Computed values

## Ba<sub>2</sub>Zr<sub>2</sub>Al<sub>7</sub>Bi in P-3m1, #164
DFT (r2SCAN) results
net magnetic moment: 0.00 μB/formula unit

## Ca<sub>3</sub>Ti<sub>2</sub>O<sub>7</sub> in Cmc2<sub>1</sub>, #36
r2SCAN+rVV10 results
net magnetic moment: 0.00 μB/formula unit

## CsInSe<sub>2</sub> in I4/mcm, #140
r2SCAN+rVV10 results
net magnetic moment: 0.00 μB/formula unit

## Pb15GdPS15 in I4mm
HSEsol results
net magnetic moment: 7.00 μB/formula unit

## Sr2Co2O5 in Ima2
vdW-DF2 results
net magnetic moment: 1.05 μB/formula unit

## Sm<sub>2</sub>Rh<sub>2</sub>Sn in P4/mbm, #127
DFT (r2SCAN) results
remark: 4f moments left out
net magnetic moment: 0.00 μB/formula unit

## BaAuSi in P-6m2, #187
DFT (PBE) results
net magnetic moment: 0.00 μB/formula unit

## CaMgMnO<sub>4</sub>F in C2/c, #15
r2SCAN+U results
net magnetic moment: 0.00 μB/formula unit

## YMgAu2 in Fm-3m
DFT (PBE) results
net magnetic moment: 0.00 μB/formula unit

## Tl<sub>3</sub>Ce<sub>2</sub>ZrSe<sub>6</sub> in C2/m, #12
r2SCAN+rVV10 results
net magnetic moment: 0.00 μB/formula unit

## Mn<sub>5</sub>Ge<sub>3</sub>C in P6<sub>3</sub>/mcm, #193
DFT (r2SCAN) results
net magnetic moment: 13.2 μB/formula unit

## A15 Cr<sub>3</sub>Ir
r2SCAN+D4 results
remark: in its own antiferromagnetic order
net magnetic moment: 0.00 μB/formula unit

## Fe<sub>9</sub>Pt<sub>2</sub>Ge in Cmmm, #65
DFT (PBE) results
remark: another spin order may be lower
net magnetic moment: 22.99 μB/formula unit

## Hf<sub>8</sub>Co<sub>3</sub>Pd in C222, #21
DFT (r2SCAN) results
net magnetic moment: 0.82 μB/formula unit

## PuRuAsH<sub>2</sub> in Cmcm, #63
DFT (r2SCAN) results
net magnetic moment: 5.24 μB/formula unit

## ReNiP in P-62m, #189
DFT (r2SCAN) results
net magnetic moment: 0.00 μB/formula unit

## MnCu<sub>14</sub>Sn in P4/mmm, #123
PBEsol+SOC results
remark: another spin order may be lower
net magnetic moment: 4.20 μB/formula unit

## CsNdNb2O7 in Pmc21
DFT (r2SCAN) results
remark: 4f moments left out
net magnetic moment: 0.00 μB/formula unit

## SrSe2S in P-421m
r2SCAN+rVV10 results
net magnetic moment: 0.00 μB/formula unit

## Ti<sub>3</sub>CrCuTe<sub>8</sub> in R3m, #160
DFT (r2SCAN) results
remark: another spin order may be lower
net magnetic moment: 3.07 μB/formula unit

## orthorhombic LaFeO<sub>3</sub> in Pnma, #62
PBE0 results
remark: in its own antiferromagnetic order
net magnetic moment: 0.00 μB/formula unit

## Tl<sub>2</sub>MnO<sub>3</sub> in Pnma, #62
DFT (r2SCAN) results
remark: another spin order may be lower
net magnetic moment: 3.0 μB/formula unit

## TiSO<sub>4</sub> in Fmm2, #42
r2SCAN+U+rVV10 results
net magnetic moment: 0.00 μB/formula unit

## WMoSe<sub>2</sub>S<sub>2</sub> in P-6m2, #187
r2SCAN+rVV10 results
net magnetic moment: 0.00 μB/formula unit

## YCr<sub>6</sub>Ge<sub>6</sub> in P6/mmm, #191
DFT (PBE) results
net magnetic moment: 0.01 μB/formula unit

## Ga2SnSe3 in P63mc
r2SCAN+rVV10 results
net magnetic moment: 0.00 μB/formula unit

## VMnB<sub>2</sub> in C2/c, #15
DFT (r2SCAN) results
net magnetic moment: 2.0 μB/formula unit

## Ta7Nb2Au4C6 in P2/m
DFT (PBEsol) results
net magnetic moment: 0.00 μB/formula unit

## GeSiAs2 in P3m1
r2SCAN+rVV10 results
net magnetic moment: 0.00 μB/formula unit

## CuAuO2 in P21/c
DFT (r2SCAN) results
net magnetic moment: 0.00 μB/formula unit

## BaTa<sub>6</sub>O<sub>16</sub> in Cm, #8
DFT (r2SCAN) results
net magnetic moment: 0.00 μB/formula unit

## Ba<sub>2</sub>FeUO<sub>6</sub> in Fm-3m, #225
r2SCAN+U results
net magnetic moment: 6.0 μB/formula unit